Calculated properties

LaAgAuAl2 (I-4m2) / r²SCAN / Re ε_r at 633 nm wavelength -3.2 / optical dielectric constant (imaginary part, 633 nm) 12
trigonal Zn3Ti2Hf (No. 164) / r²SCAN / Re ε_r at 633 nm wavelength -0.23 / optical dielectric constant (imaginary part, 633 nm) 23
Ba2Pd2Au15 (R-3m) / r²SCAN / Re ε_r at 633 nm wavelength -6.5 / optical dielectric constant (imaginary part, 633 nm) 16
rhombohedral ZnAg6Mg8 (No. 148) / r²SCAN / Re ε_r at 633 nm wavelength -14 / optical dielectric constant (imaginary part, 633 nm) 11